With r2SCAN+U, we obtain for Sr2Fe2O5 [Ima2, orthorhombic] an EFG Vzz (Sr) of 3.95 ×10²¹ V/m², an EFG asymmetry parameter η at the Sr site of 0.26, an absolute value of the nuclear quadrupole coupling constant of strontium of 29.1 MHz and a highest nuclear quadrupole resonance frequency of strontium of 4.83 MHz.